Simulation summary

Ti₂CuIn (P4/mmm) was studied in r2SCAN, where its cell volume equals 66.96 Å³ and its number of atoms in the cell equals 4. LiHgC₁₂ (P6/mmm) was studied in MACE-MPA-0 (machine-learned potential) (remark: doubtful: it relaxed to a cell whose proportions differ from the given one's by over 8%), where its cell volume equals 172.3 Å³, its number of formula units Z equals 1 and its volume per atom equals 12.31 Å³.